Calculated properties

Ag2In2TeSe3 [C2]
functional: GW (G0W0 from r2SCAN)
quasiparticle weight at the valence band maximum: 0.73
quasiparticle renormalization factor Z at the CBM: 0.77

stannite Ag2CdGeSe4
functional: GW (G0W0 from HSE06)
quasiparticle weight at the valence band maximum: 0.77
quasiparticle renormalization factor Z at the CBM: 0.79

Cu3POSe3 [Cm]
functional: GW (G0W0 from r2SCAN)
quasiparticle weight at the valence band maximum: 0.72
quasiparticle renormalization factor Z at the CBM: 0.76

Ca2CuO2F2 [I4/mmm]
functional: GW (G0W0 from HSE06)
quasiparticle weight at the valence band maximum: 0.77
quasiparticle renormalization factor Z at the CBM: 0.74